DFT results

## MgGeSb2 [I-42d]
r2SCAN+rVV10 results
volume of the conventional unit cell: 496.5 Å³
number of atoms in the cell: 16
volume per atom: 31.03 Å³

## CsInCl3 [I4/m]
revPBE results
volume of the conventional unit cell (Z = 20): 3734 Å³

## In3Al2P2As3 [Imm2]
GGA-PBEsol results
volume of the conventional unit cell: 496.5 Å³
number of formula units Z: 2
volume per atom: 24.83 Å³

## ScInC3N6 [R3c]
r²SCAN results
volume of the conventional unit cell (hexagonal axes, Z = 6): 911.6 Å³
volume per atom: 13.81 Å³

## K4HgBr6 [P4/mnc]
r2SCAN+rVV10 results
volume of the conventional unit cell: 680.9 Å³
number of formula units Z: 2
volume per atom: 30.95 Å³

## Sr2CP2Cl2 [C2/m]
PW91 results
volume of the conventional unit cell (Z = 2): 384.6 Å³

## Ti4IrAg [P4/mmm]
r²SCAN results
volume of the conventional unit cell: 97.74 Å³
number of formula units Z: 1
volume per atom: 16.29 Å³

## Na2LiGa3Te6 [Fdd2]
r2SCAN+rVV10 results
volume of the conventional unit cell: 3080 Å³
number of atoms in the cell: 96